Calculated properties

Within r2SCAN, LuNbO4 in P2/c is found to have a unit cell volume of 141.9 Å³ and a number of formula units Z of 2.

cubic Ta3Al2C in P4_132, No. 213 was studied in r2SCAN+SOC, where its unit cell volume (Z = 4) equals 351.2 Å³.

Within r2SCAN, tetragonal WRu in P4/mmm, No. 123 is found to have a conventional cell volume (Z = 1) of 29.29 Å³.

tetragonal HfO2 was studied in SevenNet-l3i5 (machine-learned potential), where its unit cell volume equals 67.51 Å³ and its number of formula units Z equals 2.